Computed values

When triclinic C5H8BrIN2OS (space group P-1) is calculated with SevenNet-l3i5+D3(BJ) (machine-learned potential), the unit-cell volume (Z = 2) is 488.7 Å³ and the volume per atom is 12.86 Å³.

When tetragonal Hf4Ni4GaGe2Sb (space group I-42m) is calculated with r2SCAN, the unit cell volume is 409.0 Å³, the number of formula units Z is 2 and the volume per atom is 17.04 Å³.

We ran r2SCAN on monoclinic Al4Si4AsP3 (space group Cm) and found that its unit cell volume is 501.6 Å³ and its number of formula units Z is 2.

We ran HSE06 on rhombohedral scandium oxide (space group R-3c) and found that its conventional cell volume (hexagonal axes) is 348.9 Å³ and its number of atoms in the cell is 30.

We ran PBE on cubic Cu3AsS4 (space group P-43m) and found that its volume of the conventional unit cell (Z = 1) is 190.1 Å³ and its volume per atom is 23.77 Å³.

When rhombohedral ordered In0.5Ga0.5P0.5As0.5 (space group R3m) is calculated with PBEsol, the unit cell volume (hexagonal axes) is 288.2 Å³ and the number of atoms in the cell is 12.

We ran PBEsol on rhombohedral InGa4PAs4 (space group R3m) and found that its unit cell volume (hexagonal axes) is 695.7 Å³, its number of formula units Z is 3 and its volume per atom is 23.19 Å³.

We ran PBEsol on tetragonal RbK2NbO4 (space group I-42m) and found that its unit cell volume is 349.8 Å³ and its number of atoms in the cell is 16.

When rhombohedral ordered Sn0.2Si0.8C (space group R3m) is calculated with PBE, the cell volume (hexagonal axes) is 348.4 Å³ and the number of atoms in the cell is 30.

We ran r2SCAN0 on tetragonal Na2GaH5 (space group P4/mmm) and found that its conventional cell volume is 96.45 Å³ and its number of atoms in the cell is 8.

When cubic zinc oxide (space group F-43m) is calculated with r2SCAN, the unit cell volume is 94.64 Å³, the number of formula units Z is 4 and the volume per atom is 11.83 Å³.

We ran rev-vdW-DF2 on BiCdO2Cl (space group P4mm) and found that its volume of the conventional unit cell is 102.1 Å³ and its number of atoms in the cell is 5.